Simulation summary

MACE-MPA-0 (machine-learned potential) gives CdZn3As4O14 (P1) a volume of 13.0 A^3/atom.

r2SCAN with spin–orbit coupling predicts that TcCs2BrCl5 (I4mm) has a magnetocrystalline anisotropy K of -0.26 MJ/m³ and an anisotropy energy E_ani of -0.44 meV per magnetic atom.

DFT (r2SCAN) predicts that Sr2NiAuIn4 (Amm2) has a Re(ε) at 633 nm of 0.71 and an Im(ε) at 633 nm of 19.

r2SCAN+U gives Mg3Ni3MnO8 (magnesium nickel manganese oxide) (R-3m) (600 K) a Λ_median of heat-carrying phonons of 19 nm, a median group velocity of heat-carrying phonons of 4.3 km s⁻¹ and a median phonon lifetime (heat-carrying modes) of 4.4 ps.

DFT (r2SCAN) gives K2PbO3 (P63/mcm) an electron effective mass of 0.42 mₑ.

r2SCAN+rVV10 predicts that Cs3AtCl2 (P-3m1) has an energy separation between the two highest valence bands of 0.00 eV.

DFT (r2SCAN) gives intermetallic IrMo7 (Fm-3m) an average DOS within approximately ±0.2 eV of the Fermi level of 1.044 states/eV per atom.

hybrid DFT (HSE06) predicts that the (010) face of Sr2YNbO6 (strontium yttrium niobium oxide) (P2_1/c) (terminated by O over O and SrO, from the bulk band edges) has a surface EA of 2.23 eV.

hybrid DFT (HSE06) predicts that CrNaPo2 (P-3m1) has a calculated band gap in one spin channel of 2.27 eV.

DFT (r2SCAN) predicts that CaSc5Ag6 (Immm) has a shortest Sc–Ag bond length of 2.89 Å and a shortest Ca–Ag bond length of 3.08 Å.

r2SCAN+rVV10 gives CsAgPuS3 (cesium silver plutonium sulfide) (Cmcm) a conduction-band effective mass along a of 3.5 mₑ and an effective electron mass in the c direction of 9.2 mₑ.

DFT (r2SCAN) gives intermetallic NiIrZn2 (P4/mmm) an interband ε2 at 0.5 eV of 26, an interband ε2 at 0.75 eV of 26, an interband ε2 at 1 eV of 24, an interband ε2 at 1.25 eV of 24, an interband ε2 at 1.5 eV of 26 and an interband ε2 at 2 eV of 22.

r2SCAN+U predicts that Sr2UF8 (C2/m) has a hull distance of 16 meV/atom and a density of 6.18 g/cm³.

DFT (r2SCAN) gives intermetallic Mg5AgIn2 (Imm2) a volume of 21.4 A^3/atom.

MACE-MPA-0 (machine-learned potential) gives In2SiO (I-42d) (remark: without LO-TO splitting) a top zone-centre optical mode of 311 1/cm.

DFT (r2SCAN) gives Ca2Sn3O8 (calcium tin oxide) (P6_3mc) an averaged Ca self-IFC of 154 N/m, an averaged Sn self-IFC of 406 N/m and an averaged O self-IFC of 198 N/m.